With DFT (r2SCAN), we obtain for tetragonal CoH$_4$NaSr (I-4m2) a ρ of 3.16 g/cc, a ΔE vs. competing phases of 143 meV per atom and a cohesive energy per atom of 2.72 eV atom⁻¹. With DFT (PBEsol), we obtain for VTiSi4 (F222) a lowest zone-centre optic mode frequency (negative when imaginary) of 187.3 1/cm, an e-ph coupling constant of 0.193 and a conduction-electron mean free path at room temperature of 15.18 nm. Calculations on trigonal ordered Na$_{1.5}$Li$_{0.5}$ScO$_2$F (P3m1) with BEEF-vdW yield a ρ of 3.16 g/cc. Calculations on tetragonal AsOYZn (P4/nmm) (temperature: 300) with Boltzmann equation in PET-MAD (on a structure that the potential relaxed and DFT didn't) yield a directionally averaged lattice contribution to the thermal conductivity at room temperature (MLFF + BTE) of 4.60 W m-1 K-1, a mean lattice contribution to the thermal conductivity at room temperature with all elements monoisotopic (Boltzmann equation, machine-learnt potential) of 4.60 W m-1 K-1, a MLIP-BTE average phonon linewidth normalized by frequency at room temperature of 3.0 % and a phonon mean-free-path at a normalised accumulated thermal conductivity of 0.5 at room temperature (Peierls–Boltzmann equation, ML interatomic potential) of 11.2 nm. Calculations on Ca2BeN2 (I4/mmm) with hybrid DFT (HSE06) yield a calculated lowest direct bandgap of 2.10 eV. With DD-r2SCANH with spin-orbit coupling, we obtain for rhombohedral AgBiS$_2$ (R-3m) a bandgap difference (lowest direct − fundamental, DD-r2SCANH) of 0.76 eV. With PET-OMAD-S (machine-learned potential), we obtain for hexagonal AsGaLi (P6$_3$/mmc) a lowest zone-centre optic mode frequency (negative when imaginary) of 71.64 1/cm. With DFT (r2SCAN), we obtain for cubic Au$_3$Pd (Pm-3m) (at the lattice parameters of Au$_3$Cu) (remark: doubtful) a DOS within ~0.2 eV of E$_F$ of 0.319 states/eV per atom.